First-principles data

compound; space group; theory; band gap by QSGW with the vertex [eV]; least direct gap by QSGW with the vertex [eV]
CsNO3; R3m; QSGW with the vertex; 7.99; 7.99
CsRbSn2O3; R-3m; QSGW with the vertex; 3.13; 3.13